Calculations on Li2ZnGeTe4 in I-42m with PBEsol yield a CBM effective mass of 0.21 m₀.